DFT results

Dy3NSe3 in Pnma / HSE06 (remark: 4f levels left out) / calculated Eg^dir: 1.95 eV
HfTa2Pd9 in I4/mmm / r2SCAN / intensity reflection coefficient at 450 nm: 55 % / intensity reflection coefficient at 550 nm: 51 % / intensity reflection coefficient at 633 nm: 51 % / intensity reflection coefficient at 650 nm: 50 %
EuRuAs in P4/nmm / HSE06+D3(BJ) (remark: without LO-TO splitting) / ω_max(Γ): 278 cm-1
MgZr2Cu2 in P4_2/mnm / r2SCAN / magnetization: 0.13 T / spin polarization at the Fermi level: 35 %
Ba3BiO3Cl3 in Pnma / r²SCAN+rVV10 / ⟨V_Bader⟩(Ba): 25.6 Å³ / ⟨V_Bader⟩(Bi): 30.0 Å³ / ⟨V_Bader⟩(O): 16.6 Å³ / ⟨V_Bader⟩(Cl): 31.7 Å³
Si(111) with a Rh2Si overlayer, with H segregation / r²SCAN with HSE06 band edges (remark: this method failed its lab check) / Schottky barrier height for electrons: 0.71 eV / Schottky barrier height for holes: 0.41 eV
Sr2Zr3O8 in C2/m / rigid-ion Morse (force field) / lowest optical-branch frequency at the BZ center (negative for an imaginary mode): 107.0 cm-1
Mg8Pt2Ga in C2/m / r2SCAN / Fermi-level DOS projected onto Pt 5d orbitals (per eV per Pt atom): 0.11 / Fermi-level DOS projected onto Ga 4s orbitals (per eV per Ga atom): 0.047 / Fermi-level DOS projected onto Ga 4p orbitals (per eV per Ga atom): 0.52
Ca4Au3Ga in Pmm2 / r2SCAN / Fermi-level DOS projected onto Ca 3d orbitals (per eV per Ca atom): 0.51 / Fermi-level DOS projected onto Au 5d orbitals (per eV per Au atom): 0.051 / Fermi-level DOS projected onto Ga 4s orbitals (per eV per Ga atom): 0.028 / Fermi-level DOS projected onto Ga 4p orbitals (per eV per Ga atom): 1.21
KBaB3O6 in P6322 / r2SCAN / total magnetic moment per atom: 0.0 μB per atom
Fr2MnI2Cl4 in I4/mmm, +1% biaxial strain in the (001) plane / PBEsol / lowest optical-branch frequency at the BZ center (negative for an imaginary mode): 31.33 cm-1
FeRh5Ga4 (1 0 2) surface in P4/mmm / r2SCAN / surface energy σ: 2.0 J/m^2
TiVS2Te2 in P-6m2 / vdW-DF-C09 / electronic density of states near the Fermi level (within about 0.2 eV): 0.726 states/eV per atom / electron spin polarization in an energy window around EF: 5.37 % / max. atomic spin moment ms: 0.905 μ_B
niobium(IV) oxide (NbO2) in I4_1/a, oxygen-site fluorine (F_O), site 16f at 0.1 0.4 0.01 / HSE06 (remark: further charges may be stable) / transition level ε(+/0) measured from the VBM: 1.27 eV / transition level ε(+/0) measured down from the CBM: 0.01 eV
CaHgGe in Pnma / PET-MAD-S 1.6 (machine-learned potential) / lowest optical-branch frequency at the BZ center (negative for an imaginary mode): 28.92 cm-1
TaAgPtNi in I-4m2 / PET-OMat-S (machine-learned potential) / lowest optical-branch frequency at the BZ center (negative for an imaginary mode): 97.03 cm-1
Ag3PtF7 in Cm / r2SCAN / average on-site IFC (Ag): 67 N/m / average on-site IFC (Pt): 822 N/m / average on-site IFC (F): 129 N/m
diamond cubic Si in Fd-3m, Pt on Si's site next to Sb on Si's site / HSE06 (remark: at or just beyond a band edge in HSE06) / transition level ε(2+/+) measured from the VBM: -0.07 eV / transition level ε(2+/+) measured down from the CBM: 1.21 eV
cubic LuS(100) on zircon-type TaBO4(110) / r²SCAN+rVV10 (remark: this method failed a lab check: work of separation) / work per unit area to separate the interface into two free surfaces: 1.60 J/m^2
BaYS2F in P4/mmm, holes / r²SCAN + SOC / (S²σ/τ)_max at T = 300 K subject to abs(S) ≥ 100 μV/K: 5.0 ×10¹⁰ W/(m K² s)
Nb3W2 in Fmmm / r²SCAN+rVV10+SOC / atomic volume: 17 Å³ per atom
K2NiF4-type Rb2MgF4 in I4/mmm / r2SCAN / formation enthalpy: -3.4 eV/atom
LiHg2Br5 in P1 / r²SCAN+rVV10 / minimum Hg–Br interatomic distance: 2.44 Å / minimum Li–Br interatomic distance: 2.68 Å
BaSr3Mg8 in P3m1 / r2SCAN / worst-axis resistivity scaling figure of merit ρ0 × λ: 34.5 ×10⁻¹⁶ Ω m²
polonium(IV) oxide (PoO2) in Fm-3m, +3% biaxial strain in the (001) plane / SOGGA / lowest optical-branch frequency at the BZ center (negative for an imaginary mode): 56.74 cm-1
Rb2ZrCl8 in C2/m / r²SCAN+rVV10 / hole effective mass mh* at 6° to the [101] axis: 2.7 m_0 / b-axis hole effective mass: 3.4 m_0 / hole effective mass mh* at 10° to the [10−1] axis: 14 m_0
BaPd4BiAs2 in P4/mmm / r2SCAN / small-sphere absorption in water over the 400–700 nm range: 28 μm²/μm³ / small-sphere absorption in water over the 700–1350 nm range: 6.5 μm²/μm³
Pt2GaB2 in Cmmm / r2SCAN / atomic volume: 13 Å³ per atom
Be2Ge2As3P in C2 / r²SCAN with HSE06 band edges / p-type Fermi-level pinning energy relative to the valence band maximum: -0.34 eV / n-type doping limit below the CBM: 0.11 eV
Rb2Cd2PdBr8 in C2/m / r²SCAN+rVV10 / number of electrons in occupied 4p states per Br atom: 5.5 / centroid of the occupied Br 4p PDOS (E_VBM = 0): -1.92 eV
AgBi4F13 in I-4, native bismuth interstitial (Bi_i), in the growth that favours it most / r²SCAN with HSE06 band edges (remark: further charges may be stable) / defect formation enthalpy with the Fermi energy at midgap: 4.49 eV
MgCoSn2 in Cmcm / PBEsol+DMFT / long-time d-shell moment in the paramagnet (maximum over sites): 0.116 μ_B / largest instantaneous d-electron local moment: 1.343 μ_B / quasiparticle mass enhancement 1/Z: 1.252